Q: What does r²SCAN+D3(BJ)-ATM give for C16H4Cl4N4 [P-1]?
A: The formation energy is 0.06 eV per atom.

Q: What does hybrid DFT (HSE06) give for C11H17NO4 [Cc]?
A: The computed least direct gap is 6.29 eV and the computed band gap with spin-orbit coupling is 6.29 eV.